Calculated properties

BEEF-vdW gives the calcium silver arsenide CaAg₂As₂ (space group P3̄m1, trigonal) a volume of the conventional unit cell (5 atoms) of 116.5 Å³ and a volume per atom of 23.30 Å³.

DFT-r2SCAN predicts that lithium perrhenate (space group P3₁21, trigonal) has a unit cell volume of 305.1 Å³, a number of atoms in the cell of 18 and a volume per atom of 16.95 Å³.

DFT-HSE06 gives Cu8AgAu (space group P2/m) a volume of the unit cell (Z = 1) of 134.0 Å³.

DFT-PBEsol gives CrB-type strontium monosilicide a unit cell volume (Z = 4) of 213.8 Å³.

PET-OMat-S (machine-learned potential) predicts that MgIrGa intermetallic (space group I4mm, tetragonal) has a volume of the unit cell (6 atoms) of 93.60 Å³.

MACE-MPA-0 (machine-learned potential) gives the strontium titanium ruthenium oxide Sr₄TiRuO₈ (space group Cmmm, orthorhombic) a unit cell volume of 394.4 Å³ and a number of atoms in the cell of 28.

rev-vdW-DF2 predicts that Mo2STe3 (space group P-3m1) has a volume of the unit cell of 279.7 Å³ and a number of atoms in the cell of 12.

revTPSS predicts that indium niobate (space group P2/c, monoclinic) has a unit cell volume (12 atoms) of 146.5 Å³ and a volume per atom of 12.21 Å³.

MACE-MPA-0 (machine-learned potential) predicts that alpha-boron (space group R3̄m, rhombohedral) has a volume of the conventional unit cell (hexagonal axes) of 258.2 Å³ and a number of atoms in the cell of 36.

DFT-PBE predicts that Ir2P (space group Fm-3m) has a conventional cell volume (12 atoms) of 174.7 Å³.

DFT-r2SCAN gives K2Be2Si6O15 (space group Cmc21) a unit-cell volume (Z = 4) of 1329 Å³.

PET-OMAD-S (machine-learned potential) predicts that Mg2Cd3S4Se (space group R3m) has a unit cell volume (hexagonal axes) of 735.5 Å³ and a number of atoms in the cell of 30.